Simulation summary

Within optB86b-vdW, CoF2 (No. 136) (remark: in its own antiferromagnetic order) is found to have a net magnetization of 0.0 Bohr magnetons per atom.
Within r2SCAN, FeCoRhZn (F-43m) is found to have a net magnetization of 1.2 Bohr magnetons per atom.
Al5HfSc4 (No. 123) was studied in r2SCAN, where its net magnetization equals 0.0 Bohr magnetons per atom.
BeFeS4C4N4 (No. 10) was studied in r2SCAN+rVV10, where its net magnetization equals 0.0 Bohr magnetons per atom.
Within r2SCAN, AlNiRuMn (No. 216) ([001] axis strained uniaxially by +2.25%) is found to have a net magnetization of 1.0 Bohr magnetons per atom.
PuO6S (No. 14) was studied in r2SCAN+U, where its net magnetization equals 0.2 Bohr magnetons per atom.
Ge2Se3S (No. 137) was studied in r2SCAN+rVV10, where its net magnetization equals 0.0 Bohr magnetons per atom.
Rh5CrMg2B2 (No. 127) was studied in r2SCAN, where its net magnetization equals 0.0 Bohr magnetons per atom.
Within rev-vdW-DF2, Tc2N (No. 194) is found to have a net magnetization of 0.0 Bohr magnetons per atom.
ZnFe3Sb8 (No. 10) was studied in r2SCAN, where its net magnetization equals 0.1 Bohr magnetons per atom.
Within r2SCAN+U+rVV10, RbLaCo2Cl8 (R-3) is found to have a net magnetization of 0.0 Bohr magnetons per atom.
TcSrN3 (No. 15) was studied in r2SCAN, where its net magnetization equals 0.0 Bohr magnetons per atom.